Simulation summary

formula & space group & system & functional & remark & result \\
\hline
Sr$_5$Ga$_6$O$_{14}$ & P2$_1$/c, no. 14 & silicon at the gallium position (SiGa), at (0.39, 0.06, 0.21) on a 4e lattice site & r2SCAN with HSE06 band edges & - & donor level (+/0) above E$_v$ 4.72 eV; donor ionization energy (+/0) 0.04 eV \\
CaGa$_2$S$_4$ & Fddd, no. 70 & antisite gallium on the sulfur sublattice (GaS), Wyckoff site 32h, x = 0.0, y = 0.34, z = 0.5 & DD-RSH-CAM & further charges may be stable & double acceptor level (−/2−) above E$_v$ 3.51 eV; double acceptor level (−/2−) below E$_c$ 1.18 eV; triple acceptor level (2−/3−) above E$_v$ 4.37 eV; triple acceptor level (2−/3−) below E$_c$ 0.32 eV \\